Computed values

AuSbF6 (Fm-3m), conduction-band electrons by r2SCAN + spin-orbit coupling (remark: The undoped crystal's own electrons and holes change the coefficient by 10 μV/K or more up to 10¹⁹ per cm³ at 600 K and up to 10¹⁹ at 900 K, and the second set's often at heavier doping and lower temperature too. Those values hang on the gap, and on giving electrons and holes the same relaxation time. r2SCAN usually makes a gap too narrow. HSE06 gives these bands a gap of 1.70 eV) -> absolute Seebeck coefficient S(T = 600 K) at doping level N = 1e+18 cm⁻³ -298 μV/K, absolute Seebeck coefficient S(T = 600 K) at doping level N = 1e+19 cm⁻³ -280 μV/K, absolute Seebeck coefficient S(T = 600 K) at doping level N = 1e+20 cm⁻³ -124 μV/K
Pt2Si (I4/mmm), +2.4% biaxial strain in the (100) plane, other dimensions held by HSE12 -> softest optical mode frequency at q = 0 (negative if unstable) 123.1 cm⁻¹
AgMg(SO4)2 (C2/m) by r²SCAN -> ρ_calc 3.66 g/cm^3
Co3Be2Ge (P-3m1) by r²SCAN -> bare Drude plasma energy 5.10 eV, lowest of the three principal unscreened plasma energies 5.01 eV, lowest plasmon frequency 22.61 eV, plasmonic quality factor −ε1/ε2 at 633 nm 0.11, opaque-surface solar absorptance α_sol 44 %, daylight transmission at 10 nm thickness 27 %